formula & symmetry & theory & energy gap from paramagnetic DMFT [eV] & m*/m_DFT from DMFT & linear specific-heat coefficient γ (DMFT, per f.u.) [mJ/(mol K²)] & largest instantaneous local magnetic moment along one axis from DMFT [μB] & DMFT long-time local moment along one axis in the paramagnetic state, maximum over sites [μB] \\
\hline
Mo3N2 & R-3m, no. 166 & r2SCAN+DMFT at 600 K with a fixed double counting, paramagnetic & 0.0 & 1.12 & 6.8 & 1.72 & 0.09 \\